Simulation summary

We ran r2SCAN+rVV10 on Ba2FeTe3 (Pnma) and found that its Ba 5p orbital occupancy per atom is 6.0, its occupied Ba 5p band centre relative to the VBM is -13.57 eV, its Fe 3d orbital occupancy per atom is 6.5, its occupied Fe 3d band centre relative to the VBM is -3.23 eV, its Te 5s orbital occupancy per atom is 1.8 and its occupied Te 5s band centre relative to the VBM is -10.72 eV.
We ran r²SCAN on Ba3CaSi2O8 (P-3m1, No. 164) and found that its Ba 5p orbital occupancy per atom is 5.9, its occupied Ba 5p band centre relative to the VBM is -10.61 eV, its Si 3p orbital occupancy per atom is 0.9, its occupied Si 3p band centre relative to the VBM is -3.36 eV, its O 2p orbital occupancy per atom is 5.3 and its occupied O 2p band centre relative to the VBM is -1.89 eV.
When Sc3Mg8 (R-3m) is calculated with r²SCAN, the Sc 3d orbital occupancy per atom is 2.3 and the mean energy of the filled scandium 3d states measured from the Fermi level is -1.06 eV.
When rock-salt strontium telluride (Fm-3m, No. 225) is calculated with r2SCAN+rVV10, the Te 5s orbital occupancy per atom is 1.8, the occupied Te 5s band centre relative to the VBM is -9.72 eV, the Te 5p orbital occupancy per atom is 5.4 and the occupied Te 5p band centre relative to the VBM is -1.30 eV.
When Sc2PtSn (P21/m, No. 11) is calculated with r²SCAN, the Sc 3d orbital occupancy per atom is 1.8, the mean energy of the filled scandium 3d states measured from the Fermi level is -2.32 eV, the Pt 5d orbital occupancy per atom is 8.9, the mean energy of the filled platinum 5d states measured from the Fermi level is -3.92 eV, the Sn 5s orbital occupancy per atom is 1.5 and the mean energy of the filled tin 5s states measured from the Fermi level is -7.90 eV.
When Ba2Au4GeSb3 (P-4m2, No. 115) is calculated with r2SCAN+rVV10, the Ba 5p orbital occupancy per atom is 6.0, the mean energy of the filled barium 5p states measured from the Fermi level is -13.79 eV, the Au 5d orbital occupancy per atom is 9.7, the mean energy of the filled gold 5d states measured from the Fermi level is -4.99 eV, the Ge 4s orbital occupancy per atom is 1.8 and the mean energy of the filled germanium 4s states measured from the Fermi level is -8.07 eV.
We ran r2SCAN+rVV10 on C12H12N8NiO (P-1, No. 2) and found that its Ni 3d orbital occupancy per atom is 8.5, its occupied Ni 3d band centre relative to the VBM is -1.39 eV, its C 2p orbital occupancy per atom is 2.7, its occupied C 2p band centre relative to the VBM is -4.89 eV, its O 2p orbital occupancy per atom is 5.1 and its occupied O 2p band centre relative to the VBM is -3.42 eV.
When CaY3Co (Pm-3m, No. 221) is calculated with r²SCAN, the Y 4d orbital occupancy per atom is 2.1, the mean energy of the filled yttrium 4d states measured from the Fermi level is -1.48 eV, the Co 3d orbital occupancy per atom is 8.0 and the mean energy of the filled cobalt 3d states measured from the Fermi level is -1.96 eV.
We ran r²SCAN on LaPd6Si6 (Ibam, No. 72) and found that its La 5d orbital occupancy per atom is 2.1, its mean energy of the filled lanthanum 5d states measured from the Fermi level is -2.93 eV, its La 4f orbital occupancy per atom is 0.2, its mean energy of the filled lanthanum 4f states measured from the Fermi level is -2.40 eV, its Pd 4d orbital occupancy per atom is 9.2 and its mean energy of the filled palladium 4d states measured from the Fermi level is -4.08 eV.
We ran r2SCAN+rVV10 on KAuI4 (P21/c) and found that its K 3p orbital occupancy per atom is 6.0, its occupied K 3p band centre relative to the VBM is -13.16 eV, its Au 5d orbital occupancy per atom is 9.4, its occupied Au 5d band centre relative to the VBM is -4.24 eV, its I 5p orbital occupancy per atom is 5.3 and its occupied I 5p band centre relative to the VBM is -1.72 eV.
We ran r²SCAN on Pt3Zn2 (P4/mmm) and found that its Pt 5d orbital occupancy per atom is 9.2, its mean energy of the filled platinum 5d states measured from the Fermi level is -3.27 eV, its Zn 3d orbital occupancy per atom is 10 and its mean energy of the filled zinc 3d states measured from the Fermi level is -7.38 eV.
We ran r²SCAN on BaNbO2N (P4mm, No. 99) and found that its N 2p orbital occupancy per atom is 4.2 and its occupied N 2p band centre relative to the VBM is -1.18 eV.
When TiIrPd (Cmcm, No. 63) is calculated with r²SCAN, the Ti 3d orbital occupancy per atom is 2.8, the mean energy of the filled titanium 3d states measured from the Fermi level is -2.67 eV, the Ir 5d orbital occupancy per atom is 8.0, the mean energy of the filled iridium 5d states measured from the Fermi level is -3.15 eV, the Pd 4d orbital occupancy per atom is 9.2 and the mean energy of the filled palladium 4d states measured from the Fermi level is -3.57 eV.
When Ir2CrGe (I4/mmm, No. 139) is calculated with r²SCAN, the Ir 5d orbital occupancy per atom is 8.1, the mean energy of the filled iridium 5d states measured from the Fermi level is -3.52 eV, the Cr 3d orbital occupancy per atom is 5.0, the mean energy of the filled chromium 3d states measured from the Fermi level is -2.55 eV, the Ge 4s orbital occupancy per atom is 1.4 and the mean energy of the filled germanium 4s states measured from the Fermi level is -10.26 eV.
We ran r2SCAN+rVV10 on Cs3Rb4KCl8 (R-3m, No. 166) and found that its Cs 5p orbital occupancy per atom is 6.0, its occupied Cs 5p band centre relative to the VBM is -5.74 eV, its Rb 4p orbital occupancy per atom is 6.0, its occupied Rb 4p band centre relative to the VBM is -8.18 eV, its K 3p orbital occupancy per atom is 6.0 and its occupied K 3p band centre relative to the VBM is -11.27 eV.
We ran r²SCAN on CaLa2H8 (Immm) and found that its La 5d orbital occupancy per atom is 2.0, its occupied La 5d band centre relative to the VBM is -2.85 eV, its La 4f orbital occupancy per atom is 0.2, its occupied La 4f band centre relative to the VBM is -1.73 eV, its H 1s orbital occupancy per atom is 1.2 and its occupied H 1s band centre relative to the VBM is -2.68 eV.
When RbKCl2 (R-3m) is calculated with r2SCAN+rVV10, the Rb 4p orbital occupancy per atom is 6.0, the occupied Rb 4p band centre relative to the VBM is -8.18 eV, the K 3p orbital occupancy per atom is 6.0, the occupied K 3p band centre relative to the VBM is -10.79 eV, the Cl 3p orbital occupancy per atom is 5.8 and the occupied Cl 3p band centre relative to the VBM is -0.38 eV.
We ran r2SCAN+U on CoPtAsO6 (P-31c) and found that its Co 3d orbital occupancy per atom is 7.1, its mean energy of the filled cobalt 3d states measured from the Fermi level is -3.09 eV, its Pt 5d orbital occupancy per atom is 7.5, its mean energy of the filled platinum 5d states measured from the Fermi level is -4.21 eV, its As 4s orbital occupancy per atom is 0.7 and its mean energy of the filled arsenic 4s states measured from the Fermi level is -9.88 eV.
When BaCu2InSe4 (I-42m) is calculated with r2SCAN+rVV10, the In 5p orbital occupancy per atom is 1.6, the Se 4p orbital occupancy per atom is 4.9 and the mean energy of the filled selenium 4p states measured from the Fermi level is -2.83 eV.
When ScRhIrSn (I-4m2, No. 119) is calculated with r²SCAN, the Sc 3d orbital occupancy per atom is 1.9, the mean energy of the filled scandium 3d states measured from the Fermi level is -2.90 eV, the Rh 4d orbital occupancy per atom is 8.5, the mean energy of the filled rhodium 4d states measured from the Fermi level is -2.78 eV, the Ir 5d orbital occupancy per atom is 8.2 and the mean energy of the filled iridium 5d states measured from the Fermi level is -2.99 eV.
We ran r²SCAN on CrPTe (P213, No. 198) and found that its Te 5p orbital occupancy per atom is 4.2 and its occupied Te 5p band centre relative to the VBM is -3.08 eV.
When K2CaP2O6 (C2/m, No. 12) is calculated with r²SCAN, the K 3p orbital occupancy per atom is 6.0, the occupied K 3p band centre relative to the VBM is -11.94 eV, the P 3p orbital occupancy per atom is 1.5, the occupied P 3p band centre relative to the VBM is -5.17 eV, the O 2p orbital occupancy per atom is 5.1 and the occupied O 2p band centre relative to the VBM is -2.83 eV.
We ran r²SCAN on Pd2PtBi4 (R-3m, No. 166) and found that its Bi 6p orbital occupancy per atom is 3.1 and its mean energy of the filled bismuth 6p states measured from the Fermi level is -3.33 eV.
We ran r²SCAN on Zr6IrIn (R-3, No. 148) and found that its Zr 4d orbital occupancy per atom is 3.1, its mean energy of the filled zirconium 4d states measured from the Fermi level is -1.62 eV, its Ir 5d orbital occupancy per atom is 7.9, its mean energy of the filled iridium 5d states measured from the Fermi level is -3.20 eV, its In 5s orbital occupancy per atom is 1.1 and its mean energy of the filled indium 5s states measured from the Fermi level is -6.25 eV.